G₀W₀@HSE06 gives Ni3Mg4CuO8 (C2/m) (start: HSE06) an Eg (G0W0/HSE06) of 4.62 eV, a smallest same-spin direct gap from G0W0 on top of HSE06 of 4.86 eV, a splitting between majority- and minority-spin conduction band edges in HSE06-based G0W0 of 0.96 eV and an energy separation between spin-up and spin-down valence band maxima from one-shot GW on HSE06 of 0.31 eV.